HZO (HfZrO₄) [No. 7], magnesium–aluminum defect pair (Mg_Hf–Al_Zr), compositionally ordered alloy by PBE0 (remark: the host may rearrange around Al_Zr–Mg_Hf(-1); Al_Zr–Mg_Hf can rearrange into a lower defect) → association energy (Al_Zr× + Mg_Hf′ ⇌ (Al_Zr-Mg_Hf)′, positive = bound) 0.90 eV